First-principles data

r²SCAN+rVV10 predicts that KLiIrCl6 (space group P-31c) has a magnetic moment of 0.1 μB/atom.
r²SCAN predicts that Ti4Fe (space group I4/mmm) has a formation energy of 0.0 eV/atom.
r²SCAN predicts that NiSiGe (space group P4/mmm) has a cell parameter a of 3.906 Å, a lattice constant c of 11.14 Å, a crystallographic density Dx of 6.229 g/cm³, an average nearest-neighbor distance of 2.372 Å and an average distance from Ni to its 8 nearest neighbors of 2.401 Å.
r²SCAN+rVV10 shifted to the HSE06 gap predicts that KAs4O6Cl (space group P6/mmm) has an ordinary-ray index of refraction at a wavelength of 589 nm of 1.99 and a RI at 589 nm (along c) of 1.83.
r²SCAN+rVV10 shifted to the HSE06 gap gives C7H17Cl3NOTa (space group P-1) an energy at which direct absorption first reaches 1 per micrometre of 4.28 eV, a calculated absorption onset energy minus bandgap of 0.04 eV, an energy at which direct absorption first reaches 10 per micrometre of 4.59 eV, a 589 nm absorption coefficient due to k-conserving transitions of 0.00 per μm and an ideal solar cell efficiency η (thickness L = 0.5 μm, direct absorption) of 0.0 %.
r²SCAN predicts that half-Heusler ScPdBi (space group F-43m) (300 K) has a frequency at 50% cumulative lattice thermal conductivity for 100 nm grains of 58 cm-1 and a frequency at 90% cumulative lattice thermal conductivity for 100 nm grains of 97 cm-1.
HSE06 gives Hf3TiSi4O16 (space group P-4m2) a calculated bandgap energy of 4.2 eV.
r²SCAN with HSE06 band edges gives a Hf self-interstitial (Hf_i) in Hf2(CN2)N2 (space group P-3m1) (in equilibrium with the host's decomposition products) a defect formation energy E^f for a mid-gap Fermi level of 6.88 eV.
r²SCAN predicts that LaTc2Ge2 (space group C2/m) has a calculated bandgap energy of 0.0 eV.
r²SCAN predicts that CrB-type NdPt has an unscreened intraband plasma energy of 5.25 eV, an unscreened plasma energy (minimum over polarisation directions) of 4.15 eV, a ħω of the lowest plasmon of 12.07 eV, a solar absorptance at zero transmittance of 46 %, a light transmittance τv of a 10 nm layer of 27 % and an energy width ΔE of the hyperbolic window of 0.00 eV.
r²SCAN predicts that Sc4ZrNi (space group P4/mmm) has a compression modulus of 68 GPa.
r²SCAN predicts that Sc4Ti3O12 (space group P-1) has a depth of the hole polaron level of 1.22 eV, an EST (hole) of 0.37 eV and an O-centered hole polaron level depth of 1.22 eV.